According to BEEF-vdW, on RPBE's structures, a (100) slab of ordered NiAs₀.₅P₀.₅ (P2₁/c, no. 14) (slab: large) has an E_ads(H) from BEEF-vdW of 0.41 eV, an E_ads(S) from BEEF-vdW of -0.28 eV and a ΔE_H* − ΔE_S* from BEEF-vdW of 0.69 eV.
At the BEEF-vdW, on RPBE's structures level, a (010) slab of MoAlB MAB phase shows an E_ads(H) from BEEF-vdW of -0.65 eV, a CO adsorption energy (BEEF-vdW) of -1.42 eV and a difference in adsorption energies (H minus CO) at the BEEF-vdW level of 0.77 eV.